Formula & Symmetry & Theory & Result \\
\hline
Li$_2$MnNpS$_4$ & P2/m & r²SCAN shifted to the HSE06 gap & refractive index extrapolated to infinite wavelength 2.51; ε$_∞$ 6.28; 589 nm refractive index 3.09; long-wavelength refractive-index anisotropy 0.242; 589 nm birefringence 0.781; E$_{onset}$ (direct absorption, α = 1/μm) 2.05 eV \\
GaPoCl & Pnnm & r²SCAN shifted to the HSE06 gap + SOC & refractive index extrapolated to infinite wavelength 2.72; ε$_∞$ 7.38; 589 nm refractive index 3.24; long-wavelength refractive-index anisotropy 0.549; 589 nm birefringence 1.108; E$_{onset}$ (direct absorption, α = 1/μm) 1.62 eV \\
Cu2As2O7 & C2/m & r²SCAN shifted to the HSE06 gap & refractive index extrapolated to infinite wavelength 1.84; ε$_∞$ 3.38; 589 nm refractive index 1.88; long-wavelength refractive-index anisotropy 0.176; 589 nm birefringence 0.202; Abbe number V$_d$ 28 \\
FeAl$_2$S$_4$ & I-42m & r²SCAN shifted to the HSE06 gap & refractive index extrapolated to infinite wavelength 2.08; ε$_∞$ 4.34; 589 nm refractive index 2.14; long-wavelength refractive-index anisotropy 0.031; 589 nm birefringence 0.034; Abbe number V$_d$ 27 \\